Computed values

At the r2SCAN+rVV10 level, monoclinic Li8Zn4Al2VSbS16 in #3 shows a cell volume (Z = 1) of 644.2 Å³.